| Crystal | Space group | Functional | Electron effective mass m* [m_0] |
|---|---|---|---|
| VOF (vanadium(III) oxyfluoride) | P21, #4 | r²SCAN+U | 5.10 |
| CdCl2-type NiCl2 | R-3m | r²SCAN+U+rVV10 | 4.20 |